Simulation summary

r2SCAN meta-GGA run on PbGaNpCl6 (space group P-31c), 237Np Mössbauer spectrum finished: δ(Np) relative to NpAl₂ = 29 mm/s
r2SCAN+rVV10 run on RbCrP2Se3S4 (space group C2) finished: effective electron mass in the b direction = 1.8 m_e, mn* at 11° to the bc-plane normal = 7.0 m_e, conduction-band effective mass at 11° from the c axis = 12 m_e
r2SCAN+D3(BJ) run on GaInSe₂, ultrathin sheet, double layer, interlayer rotation 180°, Se–Se eclipsed across the interface finished: adhesion energy between the two layers = 0.161 J/m2
r2SCAN+rVV10 run on Br₈NOs₂ (space group P1̄, no. 2) finished: hole effective mass along a direction 17° from [11̄0] = 1.3 m_e, hole effective mass along a direction 10° from [101̄] = 2.7 m_e, hole effective mass along a direction 4° from [111] = 9.0 m_e
HSE06 hybrid DFT run on Mg₂S₃Zn (space group Cc, no. 9) finished: average distance from the S site to its 4 nearest neighbors = 2.419 angstrom
r2SCAN meta-GGA run on BiCu₃O₆Sr₂ (space group P4/mmm, no. 123) finished: hull distance = 81 meV atom⁻¹, atomization energy per atom = 4.44 eV atom⁻¹, ρ = 6.55 g/cc, heat of formation with spin-orbit effects included = -1.517 eV atom⁻¹
r2SCAN with HSE06 band edges run on TlHCO₂ (space group Pnna, no. 52), Hᵢ, Δμ from equilibrium with the host's decomposition products finished: defect formation energy of the +1 charge state for EF at the valence band edge = -1.29 eV, defect formation energy of the -1 charge state for EF at the valence band edge = 3.76 eV
HSE06 hybrid DFT run on Sb₂Sc (space group P4/nmm, no. 129) finished: near-Fermi-level density of states (DOS, window half-width ≈ 0.4 eV) = 0.466 states/eV per atom, maximum phonon frequency at Γ (simulation cell) = 210.4 cm⁻¹
r2SCAN meta-GGA run on AuBaZn (space group P6̄m2, no. 187) finished: reflectance at a wavelength of 450 nm = 55 %, reflectance at a wavelength of 550 nm = 60 %, reflectance at a wavelength of 633 nm = 56 %, reflectance at a wavelength of 650 nm = 55 %
r2SCAN meta-GGA run on Fe₂NNiPt (space group P4/mmm, no. 123), under an applied pressure of 10 GPa finished: speed of sound (shear waves, polycrystal) = 2.783 km s⁻¹, Debye temperature from elastic wave velocities = 421.4 K
r2SCAN+rVV10 run on Nb(S2)(P2S6) (space group Cmce), (001) surface, ending in S over 2 S finished: out-of-plane displacement of outer sulfur atoms (positive away from the slab centre) = 0.03 angstrom
r2SCAN meta-GGA run on AuZn₂Zr₂ (space group C2/m, no. 12) finished: total DOS at the Fermi energy calculated with SOC = 0.75 per eV per atom